Computed values

crystal & space group & method & remark & result \\
\hline
Y6Sb2PTe3 & C2/m & r²SCAN+rVV10 & - & NN Y–P separation 2.75 Å; NN Y–Sb separation 3.00 Å; NN Y–Te separation 3.06 Å \\
IrGe (001) on a hexagonal BN (0001) substrate & - & r²SCAN+rVV10 & this method failed a lab check: work of separation & work of separation (WoS) 0.411 J m-2 \\